Formula & Space group & Theory & Result \\
\hline
SrSeO4 & P21/c & HSEsol & conventional cell volume 340.8 Å³; number of formula units Z 4 \\
monoclinic CaAgI2Br & C2 & SevenNet-0+D3(BJ) (machine-learned potential) & conventional cell volume 652.8 Å³; number of formula units Z 4 \\
hexagonal Mo4AgGeC2 & P-6m2 & MS-B86bl & conventional cell volume 108.8 Å³; number of atoms in the cell 8 \\
orthorhombic Ga4PSb3 & Amm2 & DFT (PBE) & conventional cell volume (16 atoms) 442.0 Å³ \\